DFT results

compound; space group; method; result
ScZnGa; P63/mmc; r2SCAN meta-GGA; "⟨q_Bader⟩(Sc) 1.48 e; ⟨q_Bader⟩(Zn) -0.55 e; ⟨q_Bader⟩(Ga) -0.93 e"
Sr2GaGeAs; P21/m; r2SCAN+rVV10; "⟨q_Bader⟩(Sr) 1.41 e; ⟨q_Bader⟩(Ga) 0.01 e; ⟨q_Bader⟩(Ge) -1.25 e; ⟨q_Bader⟩(As) -1.57 e"
YScMg2; Fm-3m; r2SCAN meta-GGA; "⟨q_Bader⟩(Y) 0.97 e; ⟨q_Bader⟩(Sc) 0.91 e; ⟨q_Bader⟩(Mg) -0.94 e"
HfMn3Pt12; P4/mmm; r2SCAN meta-GGA; "⟨q_Bader⟩(Hf) 2.00 e; ⟨q_Bader⟩(Mn) 1.12 e; ⟨q_Bader⟩(Pt) -0.45 e"
C14H15N3O3; P-1; r2SCAN+rVV10; "⟨q_Bader⟩(C) 0.26 e; ⟨q_Bader⟩(H) 0.21 e; ⟨q_Bader⟩(O) -1.24 e; ⟨q_Bader⟩(N) -1.02 e"
C13H16N2O3; P-1; r2SCAN+rVV10; "⟨q_Bader⟩(C) 0.22 e; ⟨q_Bader⟩(H) 0.21 e; ⟨q_Bader⟩(O) -1.25 e; ⟨q_Bader⟩(N) -1.30 e"
La3RhO7; Cmcm; r2SCAN meta-GGA; "⟨q_Bader⟩(La) 2.15 e; ⟨q_Bader⟩(Rh) 1.78 e; ⟨q_Bader⟩(O) -1.18 e"
LaMg2PtIn; I4mm; r2SCAN meta-GGA; "⟨q_Bader⟩(La) 1.53 e; ⟨q_Bader⟩(Mg) 1.42 e; ⟨q_Bader⟩(Pt) -2.75 e; ⟨q_Bader⟩(In) -1.62 e"
SrZn2; P63/mmc; r2SCAN meta-GGA; "⟨q_Bader⟩(Sr) 1.23 e; ⟨q_Bader⟩(Zn) -0.62 e"
WRh5Ga4; P4/mmm; r2SCAN meta-GGA; "⟨q_Bader⟩(W) 0.80 e; ⟨q_Bader⟩(Rh) -0.68 e; ⟨q_Bader⟩(Ga) 0.65 e"
TiVAl2; P4/mmm; r2SCAN meta-GGA; "⟨q_Bader⟩(Ti) 0.89 e; ⟨q_Bader⟩(V) 0.09 e; ⟨q_Bader⟩(Al) -0.49 e"
YAuOTe; P4/nmm; r2SCAN meta-GGA; "⟨q_Bader⟩(Y) 2.13 e; ⟨q_Bader⟩(Au) -0.05 e; ⟨q_Bader⟩(O) -1.44 e; ⟨q_Bader⟩(Te) -0.64 e"
Ca4IrGa; C2/c; r2SCAN meta-GGA; "⟨q_Bader⟩(Ca) 1.21 e; ⟨q_Bader⟩(Ir) -2.24 e; ⟨q_Bader⟩(Ga) -2.61 e"
neodymium orthotantalate; P21/c; r2SCAN meta-GGA; "⟨q_Bader⟩(Nd) 2.27 e; ⟨q_Bader⟩(Ta) 3.03 e; ⟨q_Bader⟩(O) -1.33 e"
Zr3Mn2Si3; Cmcm; r2SCAN meta-GGA; "⟨q_Bader⟩(Zr) 1.38 e; ⟨q_Bader⟩(Mn) 0.04 e; ⟨q_Bader⟩(Si) -1.41 e"
CaAcPH2; Cmcm; r2SCAN meta-GGA; "⟨q_Bader⟩(Ca) 1.42 e; ⟨q_Bader⟩(Ac) 1.94 e; ⟨q_Bader⟩(P) -1.90 e; ⟨q_Bader⟩(H) -0.73 e"
CoNi3Al4; P4/mmm; r2SCAN meta-GGA; "⟨q_Bader⟩(Co) -2.12 e; ⟨q_Bader⟩(Ni) -1.84 e; ⟨q_Bader⟩(Al) 1.91 e"
Sr5In2Sn; I4/mcm; r2SCAN meta-GGA; "⟨q_Bader⟩(Sr) 1.26 e; ⟨q_Bader⟩(In) -1.81 e; ⟨q_Bader⟩(Sn) -2.66 e"
Rb3HgNi2F9; P-3m1; r2SCAN+U; "⟨q_Bader⟩(Rb) 0.91 e; ⟨q_Bader⟩(Hg) 1.32 e; ⟨q_Bader⟩(Ni) 1.49 e; ⟨q_Bader⟩(F) -0.78 e"
SrGa6; P4/mmm; r2SCAN meta-GGA; "⟨q_Bader⟩(Sr) 1.33 e; ⟨q_Bader⟩(Ga) -0.22 e"
Sr2Pt3Zn4Sn; P-4m2; r2SCAN meta-GGA; "⟨q_Bader⟩(Sr) 1.42 e; ⟨q_Bader⟩(Pt) -1.26 e; ⟨q_Bader⟩(Zn) 0.23 e; ⟨q_Bader⟩(Sn) 0.03 e"
Zr2TeSe2; Immm; r2SCAN+rVV10; "⟨q_Bader⟩(Zr) 1.73 e; ⟨q_Bader⟩(Te) -1.01 e; ⟨q_Bader⟩(Se) -1.23 e"
HfCoIn5; P4/mmm; r2SCAN meta-GGA; "⟨q_Bader⟩(Hf) 1.20 e; ⟨q_Bader⟩(Co) -0.46 e; ⟨q_Bader⟩(In) -0.15 e"
V3CrPt12; P4/mmm; r2SCAN meta-GGA; "⟨q_Bader⟩(V) 1.41 e; ⟨q_Bader⟩(Cr) 1.15 e; ⟨q_Bader⟩(Pt) -0.45 e"
Sr3Sb2O; Pbam; r2SCAN+rVV10; "⟨q_Bader⟩(Sr) 1.44 e; ⟨q_Bader⟩(Sb) -1.40 e; ⟨q_Bader⟩(O) -1.52 e"
K4Mg3F10; I4/mmm; r2SCAN meta-GGA; "⟨q_Bader⟩(K) 0.89 e; ⟨q_Bader⟩(Mg) 1.79 e; ⟨q_Bader⟩(F) -0.89 e"
NiRh3Zn6; P21/m; r2SCAN meta-GGA; "⟨q_Bader⟩(Ni) -0.22 e; ⟨q_Bader⟩(Rh) -0.57 e; ⟨q_Bader⟩(Zn) 0.32 e"
CsRbPbSe2; C2/m; r2SCAN+rVV10; "⟨q_Bader⟩(Cs) 0.79 e; ⟨q_Bader⟩(Rb) 0.79 e; ⟨q_Bader⟩(Pb) 0.62 e; ⟨q_Bader⟩(Se) -1.10 e"
Mg6ZnGa; Amm2; r2SCAN meta-GGA; "⟨q_Bader⟩(Mg) 1.23 e; ⟨q_Bader⟩(Zn) -2.35 e; ⟨q_Bader⟩(Ga) -2.49 e"
Tl3LaSb2Se6; C2/m; r2SCAN+rVV10; "⟨q_Bader⟩(Tl) 0.54 e; ⟨q_Bader⟩(La) 1.81 e; ⟨q_Bader⟩(Sb) 1.04 e; ⟨q_Bader⟩(Se) -0.92 e"
Nb4Zn5; I4/mmm; r2SCAN meta-GGA; "⟨q_Bader⟩(Nb) 0.45 e; ⟨q_Bader⟩(Zn) -0.36 e"
Ni13Al2; P-1; r2SCAN meta-GGA; "⟨q_Bader⟩(Ni) -0.31 e; ⟨q_Bader⟩(Al) 2.03 e"